Formula  Space group  Theory  Unscreened plasma energy of free electrons [eV]  Least unscreened plasma energy over polarisations [eV]  Lowest plasmon [eV]  Width of clear window above plasmon [eV]  Sunlight absorbed by an opaque piece [%]  Daylight through a 10 nm film [%]
Y6AsP2Te3  No. 12  r2SCAN+rVV10  3.91  2.76  1.45  0.00  62  56